Computed values

When Sb2AsS2 (space group C2/m, no. 12) is calculated with r²SCAN+rVV10, the conventional cell volume (Z = 4) is 490.8 Å³. When Sr2PdO2F2 (space group I4/mmm, no. 139) is calculated with r2SCAN meta-GGA, the conventional cell volume is 209.3 Å³, the number of formula units Z is 2 and the volume per atom is 14.95 Å³. We ran HSE06 hybrid DFT on MoAuZn (space group P4mm) and found that its conventional cell volume (Z = 2) is 93.33 Å³. When Sr2MgWO6 (space group P4/mbm, no. 127) is calculated with DFT (PBE) (remark: doubtful), the conventional cell volume is 263.1 Å³ and the number of formula units Z is 2.